{"compound": "Hg2NiTeO6", "space_group": "R-3", "method": "r2SCAN+U", "volume of the unit cell (hexagonal axes, 30 atoms) [Å³]": 356.7, "volume per atom [Å³]": 11.89}